| crystal | symmetry | case | functional | result |
|---|---|---|---|---|
| MgHg2ZnS4 | Pmn2_1, no. 31 | carriers: electrons | HSE06 with spin-orbit coupling where it matters, over all directions | average electron effective mass 0.18 m_e |
| euclase (BeAlSiO4(OH)) | - | - | r2SCAN+D3 | aggregate shear modulus 102 GPa; isotropic modulus of elasticity E 252 GPa; effective isotropic Poisson ratio 0.237; elastic constant C11 301 GPa; elastic constant C12 87.9 GPa; elastic constant C13 106 GPa |
| C7H13Cl2N3OPt | P-1, no. 2 | - | r2SCAN+rVV10 | binding energy per atom relative to free atoms (SOC included) 4.39 eV atom⁻¹ |
| ScRu3Al2 | Cmmm, no. 65 | - | DFT (r2SCAN) | imaginary part of the interband dielectric function at 0.5 eV 67; imaginary part of the interband dielectric function at 0.75 eV 40; imaginary part of the interband dielectric function at 1 eV 25; imaginary part of the interband dielectric function at 1.25 eV 17; imaginary part of the interband dielectric function at 1.5 eV 11; imaginary part of the interband dielectric function at 2 eV 10 |